Sc2NiIn8 (P4/mmm, #123)
functional: r2SCAN
energy above hull: 6 meV/atom
cohesive energy: 3.24 eV/atom
states at Fermi level: 0.36 per eV per atom
unenhanced Sommerfeld coefficient: 9.3 mJ/(mol K²)
density: 7.43 g/cm³

Ca3Co2O6 (R-3c, #167)
functional: r²SCAN, harmonic, at constant volume
harmonic heat capacity at 298 K by r2SCAN: 218 J/(mol K)